Zr3Se3S in #8 by r2SCAN+rVV10 -> unit cell volume 304.8 Å³, number of formula units Z 2, volume per atom 21.77 Å³
Pt2Be in #164 by r2SCAN+rVV10 -> unit cell volume 39.09 Å³, number of formula units Z 1
Pb3SiCl2 in #12 by r²SCAN -> unit cell volume 363.6 Å³, number of atoms in the cell 12, volume per atom 30.30 Å³
Ca2Ni4AgSn3 in #115 by HSE -> cell volume V 194.5 Å³, number of formula units Z 1
GaSi2GeC3N in Pm by rev-vdW-DF2 -> unit-cell volume 89.25 Å³, number of atoms in the cell 8
lutetium(III) sulfide in #166 by MACE-MPA-0+D3(BJ) (machine-learned potential) -> unit-cell volume (hexagonal axes) 363.6 Å³, number of formula units Z 3
B20 RuGe by PET-OMAD-S (machine-learned potential) -> unit cell volume (8 atoms) 112.4 Å³, volume per atom 14.05 Å³
w-BN in P63mc by LDA -> conventional cell volume (4 atoms) 23.19 Å³
LaMnNS in #129 by r2SCAN+rVV10 -> unit-cell volume 156.4 Å³, number of formula units Z 2
Hf4VO8 in #12 by r2SCAN+U+rVV10 -> unit-cell volume 328.1 Å³, number of atoms in the cell 26
YLuIn2O6 in #164 by HSE -> unit-cell volume 139.7 Å³, number of formula units Z 1
β-arsenic(III) telluride in #166 by vdW-DF3-opt2 -> unit cell volume (hexagonal axes) 420.8 Å³, number of formula units Z 3
ordered CdSe0.5Te0.5 in #115 by r²SCAN -> volume of the conventional unit cell 128.0 Å³, number of atoms in the cell 4
MgAg3Zn2 in #123 by r²SCAN -> cell volume V 97.86 Å³, number of formula units Z 1
Li3Mg2Sn in #194 by GGA-PBE -> cell volume (12 atoms) 237.7 Å³
La3AlC in Pm-3m by LDA -> unit cell volume (Z = 1) 134.4 Å³